ZnS (#160) by r2SCAN meta-GGA => ΔE_hull 0.0 meV atom⁻¹, E_coh per atom 3.19 eV per atom, crystal density 4.13 g cm⁻³; vs measured: ZnS (phase not stated): density = 4.1 g/cm³; ZnS (sphalerite, F-43m): cohesive energy = 3.17 eV per atom
PdMgLi2F6 (#1) by r2SCAN meta-GGA => ΔE_hull 71 meV atom⁻¹, E_coh per atom 4.20 eV per atom, crystal density 3.80 g cm⁻³
Np3LiRb2O12 (#166) by r2SCAN meta-GGA => ΔE_hull 53 meV atom⁻¹, E_coh per atom 5.37 eV per atom, crystal density 5.84 g cm⁻³, energy of formation including the spin-orbit interaction -2.634 eV per atom
CrLiP2O7 (#5) by r2SCAN+U => ΔE_hull 0.0 meV atom⁻¹, crystal density 3.41 g cm⁻³; vs measured: CrLiP2O7 (P21): density = 3.09 g/cm³ (calculated from X-ray cell, X-ray diffraction)
PaGaLiCl6 (#163) by r2SCAN+rVV10 => ΔE_hull 64 meV atom⁻¹, E_coh per atom 4.06 eV per atom, crystal density 3.49 g cm⁻³, energy of formation including the spin-orbit interaction -1.899 eV per atom
UBiCsO6 (#74) by r2SCAN meta-GGA => ΔE_hull 18 meV atom⁻¹, E_coh per atom 5.04 eV per atom, crystal density 6.66 g cm⁻³, energy of formation including the spin-orbit interaction -2.184 eV per atom
HgMg2F6 (#162) by r2SCAN meta-GGA => ΔE_hull 35 meV atom⁻¹, E_coh per atom 4.08 eV per atom, crystal density 5.28 g cm⁻³, energy of formation including the spin-orbit interaction -3.052 eV per atom
C6H12N2O8S2 (#2) by r2SCAN+rVV10 => ΔE_hull 134 meV atom⁻¹, E_coh per atom 4.45 eV per atom, crystal density 1.80 g cm⁻³